Task: estimate the r²SCAN+rVV10 result for GdI₆KNa₂ (C2).
Answer: density 3.97 g/cm³, energy above competing phases 21 meV/atom and cohesive energy 3.17 eV/atom